monoclinic HfZrFeSi2 (C2/m)
functional: r²SCAN
distance to the convex hull: 21 meV per atom
cohesive energy per atom: 5.99 eV atom⁻¹
density of states at the Fermi level: 0.46 per eV per atom
γ_band: 5.40 mJ/(mol K²)
calculated density: 7.94 g cm⁻³
formation enthalpy with spin-orbit coupling: -0.783 eV atom⁻¹

orthorhombic NbMoPt4 (Pmmm)
functional: r²SCAN
distance to the convex hull: 19 meV per atom
cohesive energy per atom: 6.38 eV atom⁻¹
density of states at the Fermi level: 0.54 per eV per atom
γ_band: 7.62 mJ/(mol K²)
calculated density: 17.35 g cm⁻³
formation enthalpy with spin-orbit coupling: -0.560 eV atom⁻¹

alpha-Ce3Al
functional: r²SCAN
distance to the convex hull: 17 meV per atom
cohesive energy per atom: 4.09 eV atom⁻¹
density of states at the Fermi level: 1.79 per eV per atom
γ_band: 16.84 mJ/(mol K²)
calculated density: 7.03 g cm⁻³
experimental value: Sommerfeld coefficient = 255.2 mJ/(mol K²) (α, Ni3Sn type, high-temperature value, above magnetic order, specific heat), density = 6.342 g/cm³ (hexagonal, X-ray density)

tetragonal Rb2CuMnBr6 (I4/mmm)
functional: r2SCAN+U+rVV10
distance to the convex hull: 19 meV per atom
density of states at the Fermi level: 0.05 per eV per atom
γ_band: 1.1 mJ/(mol K²)
calculated density: 4.45 g cm⁻³

monoclinic LaAu2Sn3 (C2/m)
functional: r²SCAN
distance to the convex hull: 61 meV per atom
cohesive energy per atom: 3.92 eV atom⁻¹
density of states at the Fermi level: 0.30 per eV per atom
γ_band: 4.26 mJ/(mol K²)
calculated density: 9.73 g cm⁻³
formation enthalpy with spin-orbit coupling: -0.510 eV atom⁻¹

Sc4C2PS (P-6m2)
functional: r²SCAN
distance to the convex hull: 97 meV per atom
cohesive energy per atom: 5.96 eV atom⁻¹
density of states at the Fermi level: 0.15 per eV per atom
γ_band: 2.72 mJ/(mol K²)
calculated density: 3.58 g cm⁻³

orthorhombic Mg8Au2In (Imm2)
functional: r²SCAN
distance to the convex hull: 46 meV per atom
cohesive energy per atom: 2.39 eV atom⁻¹
density of states at the Fermi level: 0.30 per eV per atom
γ_band: 7.7 mJ/(mol K²)
calculated density: 5.16 g cm⁻³
formation enthalpy with spin-orbit coupling: -0.320 eV atom⁻¹

orthorhombic Ti8VGa2 (Immm)
functional: r²SCAN
distance to the convex hull: 74 meV per atom
cohesive energy per atom: 4.53 eV atom⁻¹
density of states at the Fermi level: 0.94 per eV per atom
γ_band: 24.4 mJ/(mol K²)
calculated density: 5.23 g cm⁻³

Ti8MnGa2 (Immm)
functional: r²SCAN
distance to the convex hull: 38 meV per atom
cohesive energy per atom: 4.45 eV atom⁻¹
density of states at the Fermi level: 0.59 per eV per atom
γ_band: 15.3 mJ/(mol K²)
calculated density: 5.38 g cm⁻³

orthorhombic SrMg2Al (Cmcm)
functional: r²SCAN
distance to the convex hull: 25 meV per atom
cohesive energy per atom: 2.34 eV atom⁻¹
density of states at the Fermi level: 0.47 per eV per atom
γ_band: 4.48 mJ/(mol K²)
calculated density: 2.46 g cm⁻³

cubic PtZnGe (F-43m)
functional: r²SCAN
distance to the convex hull: 31 meV per atom
cohesive energy per atom: 4.07 eV atom⁻¹
density of states at the Fermi level: 0.39 per eV per atom
γ_band: 2.76 mJ/(mol K²)
calculated density: 10.68 g cm⁻³
formation enthalpy with spin-orbit coupling: -0.383 eV atom⁻¹

Ba3PdAu (C2/m)
functional: r²SCAN
distance to the convex hull: 28 meV per atom
cohesive energy per atom: 3.29 eV atom⁻¹
density of states at the Fermi level: 0.64 per eV per atom
γ_band: 7.55 mJ/(mol K²)
calculated density: 6.56 g cm⁻³
formation enthalpy with spin-orbit coupling: -0.557 eV atom⁻¹

monoclinic La6Ir3As (P21/m)
functional: r²SCAN
distance to the convex hull: 26 meV per atom
cohesive energy per atom: 5.71 eV atom⁻¹
density of states at the Fermi level: 0.56 per eV per atom
γ_band: 13.3 mJ/(mol K²)
calculated density: 8.35 g cm⁻³
formation enthalpy with spin-orbit coupling: -0.900 eV atom⁻¹

tetragonal La2YS3 (I4/mmm)
functional: r²SCAN
distance to the convex hull: 30 meV per atom
cohesive energy per atom: 5.83 eV atom⁻¹
density of states at the Fermi level: 0.54 per eV per atom
γ_band: 7.62 mJ/(mol K²)
calculated density: 5.32 g cm⁻³

orthorhombic Dy2Ir3Ge5 (Ibam)
functional: r²SCAN
remark: 4f levels left out
distance to the convex hull: 3 meV per atom
density of states at the Fermi level: 0.34 per eV per atom
γ_band: 7.9 mJ/(mol K²)
calculated density: 11.76 g cm⁻³
formation enthalpy with spin-orbit coupling: -0.778 eV atom⁻¹

hexagonal LuV6Sn6 (P6/mmm)
functional: r²SCAN
distance to the convex hull: 0.0 meV per atom
cohesive energy per atom: 4.24 eV atom⁻¹
density of states at the Fermi level: 0.30 per eV per atom
γ_band: 9.1 mJ/(mol K²)
calculated density: 8.35 g cm⁻³
formation enthalpy with spin-orbit coupling: -0.241 eV atom⁻¹

trigonal HfZrCS (P-3m1)
functional: r²SCAN
distance to the convex hull: 1 meV per atom
cohesive energy per atom: 7.18 eV atom⁻¹
density of states at the Fermi level: 0.16 per eV per atom
γ_band: 1.52 mJ/(mol K²)
calculated density: 8.58 g cm⁻³
formation enthalpy with spin-orbit coupling: -1.519 eV atom⁻¹

LaCu2Sn2 (P4/nmm)
functional: r²SCAN
distance to the convex hull: 0.0 meV per atom
cohesive energy per atom: 4.15 eV atom⁻¹
density of states at the Fermi level: 0.36 per eV per atom
γ_band: 4.25 mJ/(mol K²)
calculated density: 7.78 g cm⁻³
formation enthalpy with spin-orbit coupling: -0.501 eV atom⁻¹

CaCo2RhSi2 (Imma)
functional: r²SCAN
distance to the convex hull: 50 meV per atom
cohesive energy per atom: 5.00 eV atom⁻¹
density of states at the Fermi level: 0.48 per eV per atom
γ_band: 6.72 mJ/(mol K²)
calculated density: 6.17 g cm⁻³

Tl2Np2TiS6 (C2/m)
functional: r2SCAN+rVV10
distance to the convex hull: 68 meV per atom
cohesive energy per atom: 4.91 eV atom⁻¹
density of states at the Fermi level: 0.06 per eV per atom
γ_band: 1.4 mJ/(mol K²)
calculated density: 6.42 g cm⁻³
formation enthalpy with spin-orbit coupling: -1.399 eV atom⁻¹

Y4RhSeS2 (P2/m)
functional: r²SCAN
distance to the convex hull: 52 meV per atom
cohesive energy per atom: 5.61 eV atom⁻¹
density of states at the Fermi level: 0.61 per eV per atom
γ_band: 11.52 mJ/(mol K²)
calculated density: 5.50 g cm⁻³

orthorhombic Rh3Zn3Ga (Cmmm)
functional: r²SCAN
distance to the convex hull: 64 meV per atom
cohesive energy per atom: 3.87 eV atom⁻¹
density of states at the Fermi level: 0.27 per eV per atom
γ_band: 4.41 mJ/(mol K²)
calculated density: 9.35 g cm⁻³

tetragonal Zr2TaPd9 (P4/mmm)
functional: r²SCAN
distance to the convex hull: 86 meV per atom
cohesive energy per atom: 5.33 eV atom⁻¹
density of states at the Fermi level: 0.65 per eV per atom
γ_band: 18.2 mJ/(mol K²)
calculated density: 11.61 g cm⁻³
formation enthalpy with spin-orbit coupling: -0.640 eV atom⁻¹

hexagonal Hf6FeZn2 (P-62m)
functional: r²SCAN
distance to the convex hull: 74 meV per atom
cohesive energy per atom: 5.19 eV atom⁻¹
density of states at the Fermi level: 1.09 per eV per atom
γ_band: 23.13 mJ/(mol K²)
calculated density: 12.14 g cm⁻³
formation enthalpy with spin-orbit coupling: -0.108 eV atom⁻¹

orthorhombic SrMgAg2Ge (Imm2)
functional: r²SCAN
distance to the convex hull: 78 meV per atom
cohesive energy per atom: 2.94 eV atom⁻¹
density of states at the Fermi level: 0.43 per eV per atom
γ_band: 5.10 mJ/(mol K²)
calculated density: 5.75 g cm⁻³

orthorhombic Y4PdSe3 (Cmmm)
functional: r²SCAN
distance to the convex hull: 31 meV per atom
cohesive energy per atom: 5.25 eV atom⁻¹
density of states at the Fermi level: 0.48 per eV per atom
γ_band: 9.12 mJ/(mol K²)
calculated density: 5.98 g cm⁻³

tetragonal Zr6Pb2O (P4/mnc)
functional: r²SCAN
distance to the convex hull: 124 meV per atom
cohesive energy per atom: 5.51 eV atom⁻¹
density of states at the Fermi level: 0.56 per eV per atom
γ_band: 11.88 mJ/(mol K²)
calculated density: 8.79 g cm⁻³
formation enthalpy with spin-orbit coupling: -0.774 eV atom⁻¹

hexagonal YNi2Pt3 (P6/mmm)
functional: r²SCAN
distance to the convex hull: 65 meV per atom
cohesive energy per atom: 5.72 eV atom⁻¹
density of states at the Fermi level: 0.83 per eV per atom
γ_band: 11.76 mJ/(mol K²)
calculated density: 13.53 g cm⁻³
formation enthalpy with spin-orbit coupling: -0.639 eV atom⁻¹

monoclinic La6IrPd3 (P21/c)
functional: r²SCAN
distance to the convex hull: 53 meV per atom
cohesive energy per atom: 4.97 eV atom⁻¹
density of states at the Fermi level: 0.85 per eV per atom
γ_band: 20.1 mJ/(mol K²)
calculated density: 7.36 g cm⁻³
formation enthalpy with spin-orbit coupling: -0.660 eV atom⁻¹

Fe3GaAs (P-6m2)
functional: r²SCAN
distance to the convex hull: 119 meV per atom
cohesive energy per atom: 4.01 eV atom⁻¹
density of states at the Fermi level: 0.50 per eV per atom
γ_band: 5.85 mJ/(mol K²)
calculated density: 7.42 g cm⁻³

HgMnTiI6 (P312)
functional: r2SCAN+U+rVV10
distance to the convex hull: 102 meV per atom
density of states at the Fermi level: 0.05 per eV per atom
γ_band: 0.99 mJ/(mol K²)
calculated density: 5.71 g cm⁻³
formation enthalpy with spin-orbit coupling: -0.647 eV atom⁻¹

AgPd2Te3 (P-3m1)
functional: r²SCAN
distance to the convex hull: 30 meV per atom
cohesive energy per atom: 3.25 eV atom⁻¹
density of states at the Fermi level: 0.21 per eV per atom
γ_band: 2.88 mJ/(mol K²)
calculated density: 8.01 g cm⁻³
formation enthalpy with spin-orbit coupling: -0.259 eV atom⁻¹